MgPtSn in F-43m
functional: SCAN+rVV10
conventional cell volume (Z = 4): 241.7 Å³